First-principles data

We ran r2SCAN on Ba6Hf4Nb4O19 (space group I4/mmm) and found that its volume of the conventional unit cell (Z = 2) is 960.3 Å³ and its volume per atom is 14.55 Å³.
When Nb2CSe (space group P63/mmc) is calculated with r2SCAN, the volume of the unit cell is 119.5 Å³ and the number of formula units Z is 2.
When hexagonal ZnSe (space group P6_3/mmc) is calculated with PBEsol, the unit cell volume (4 atoms) is 88.95 Å³.
We ran r2SCAN on hexagonal ZrPtAl (space group P-62m) and found that its unit cell volume is 159.6 Å³ and its number of atoms in the cell is 9.
We ran r2SCAN on monoclinic Cu3AsTe2Se2 (space group C2) and found that its volume of the unit cell (16 atoms) is 381.8 Å³.
We ran PBEsol on trigonal BeGeAs2 (space group P3m1) and found that its volume of the unit cell is 78.66 Å³ and its number of formula units Z is 1.
When MgGa6Al5Nb3O24 (space group Cm) is calculated with r2SCAN, the cell volume is 856.4 Å³ and the number of formula units Z is 2.
We ran PBE on orthorhombic ScBN2 (space group Pna2_1) and found that its volume of the conventional unit cell (16 atoms) is 148.6 Å³.
We ran PBE on orthorhombic perovskite NaSbO3 and found that its volume of the conventional unit cell is 236.5 Å³ and its number of formula units Z is 4.
We ran r²SCAN+SOC on tetragonal KCdSb (space group P4/nmm) and found that its unit-cell volume (6 atoms) is 193.4 Å³.
When LaPtSbO6 (space group P312) is calculated with r2SCAN, the volume of the conventional unit cell (9 atoms) is 125.6 Å³ and the volume per atom is 13.96 Å³.
We ran GFN1-xTB (tight binding) on rhombohedral Cu6Sn (space group R-3m) and found that its cell volume V (hexagonal axes) is 295.4 Å³ and its number of formula units Z is 3.
When orthorhombic FrAg2Br3 (space group Cmcm) is calculated with r²SCAN+rVV10, the unit cell volume (24 atoms) is 795.1 Å³.
We ran r2SCAN on monoclinic NiRhCu (space group P2_1/m) and found that its cell volume V (Z = 2) is 72.66 Å³.
When Fe4(P4O13)(PO4)(P2O7) (space group P-1) is calculated with r²SCAN+U, the unit-cell volume is 885.5 Å³ and the number of formula units Z is 2.
We ran r2SCAN on tetragonal K2CdO2 (space group I4/mmm) and found that its cell volume is 211.9 Å³ and its number of formula units Z is 2.